Computed values

Q: What does r2SCAN meta-GGA give for AuTi4C2Sb (space group P-6m2, #187)?
A: The energy above the convex hull is 43 meV per atom, the atomization energy per atom is 5.73 eV atom⁻¹, the D(E_F) is 0.55 per eV per atom, the band-structure Sommerfeld coefficient γ_band is 10.48 mJ/(mol K²), the density is 7.72 g/cm^3 and the ΔE_f with SOC is -0.748 eV atom⁻¹.

Q: What does r2SCAN meta-GGA give for ZnMoNb2 (space group P4/mmm, #123)?
A: The energy above the convex hull is 72 meV per atom, the atomization energy per atom is 5.08 eV atom⁻¹, the D(E_F) is 0.40 per eV per atom, the band-structure Sommerfeld coefficient γ_band is 3.72 mJ/(mol K²) and the density is 8.79 g/cm^3.

Task: estimate the r2SCAN meta-GGA result for Sc8CuGa2 (space group C2/m).
Answer: energy above the convex hull 68 meV per atom, atomization energy per atom 4.08 eV atom⁻¹, D(E_F) 0.65 per eV per atom, band-structure Sommerfeld coefficient γ_band 16.9 mJ/(mol K²) and density 3.99 g/cm^3

Q: What does r2SCAN meta-GGA give for Al3Si (space group Pm-3m, #221)?
A: The energy above the convex hull is 155 meV per atom, the atomization energy per atom is 3.71 eV atom⁻¹, the D(E_F) is 0.36 per eV per atom, the band-structure Sommerfeld coefficient γ_band is 3.44 mJ/(mol K²) and the density is 2.95 g/cm^3.

Task: estimate the r2SCAN meta-GGA result for Cu2RuSc3 (space group P4/mmm, #123).
Answer: energy above the convex hull 0.0 meV per atom, atomization energy per atom 4.78 eV atom⁻¹, D(E_F) 0.60 per eV per atom, band-structure Sommerfeld coefficient γ_band 8.52 mJ/(mol K²) and density 5.99 g/cm^3

Task: estimate the r2SCAN meta-GGA result for Sc2Rh (space group Fddd).
Answer: energy above the convex hull 42 meV per atom, atomization energy per atom 5.19 eV atom⁻¹, D(E_F) 0.76 per eV per atom, band-structure Sommerfeld coefficient γ_band 5.40 mJ/(mol K²) and density 5.33 g/cm^3

Task: estimate the r2SCAN meta-GGA result for Cu4Er3Si4 (space group Immm, #71).
Answer: energy above the convex hull 0.0 meV per atom, D(E_F) 0.20 per eV per atom, band-structure Sommerfeld coefficient γ_band 5.2 mJ/(mol K²) and density 8.06 g/cm^3

Q: What does r2SCAN meta-GGA give for Co2YP2 (space group P4/nmm, #129)?
A: The energy above the convex hull is 43 meV per atom, the atomization energy per atom is 5.06 eV atom⁻¹, the D(E_F) is 0.44 per eV per atom, the band-structure Sommerfeld coefficient γ_band is 5.15 mJ/(mol K²) and the density is 6.50 g/cm^3.

Task: estimate the r2SCAN meta-GGA result for YbNi2Zn3 (space group P6/mmm).
Answer: energy above the convex hull 19 meV per atom, atomization energy per atom 2.97 eV atom⁻¹, D(E_F) 0.63 per eV per atom, band-structure Sommerfeld coefficient γ_band 8.94 mJ/(mol K²), density 8.96 g/cm^3 and ΔE_f with SOC -0.361 eV atom⁻¹

Q: What does r2SCAN meta-GGA give for pyrite-type nickel diarsenide (NiAs2) (space group Pa-3, #205)?
A: The energy above the convex hull is 18 meV per atom, the atomization energy per atom is 3.73 eV atom⁻¹, the D(E_F) is 0.22 per eV per atom, the band-structure Sommerfeld coefficient γ_band is 1.53 mJ/(mol K²) and the density is 7.29 g/cm^3.
As measured, NiAs2 (Pa-3) has a density of 7.24 g/cm³ (pyrite, 298 K).

Q: What does r2SCAN meta-GGA give for Sn2IrY (space group Cmcm, #63)?
A: The energy above the convex hull is 33 meV per atom, the atomization energy per atom is 5.13 eV atom⁻¹, the D(E_F) is 0.41 per eV per atom, the band-structure Sommerfeld coefficient γ_band is 3.88 mJ/(mol K²), the density is 9.85 g/cm^3 and the ΔE_f with SOC is -0.678 eV atom⁻¹.

Task: estimate the r2SCAN meta-GGA result for In2Ni4Ca (space group I4/mcm, #140).
Answer: energy above the convex hull 51 meV per atom, atomization energy per atom 3.85 eV atom⁻¹, D(E_F) 0.70 per eV per atom, band-structure Sommerfeld coefficient γ_band 11.55 mJ/(mol K²) and density 7.30 g/cm^3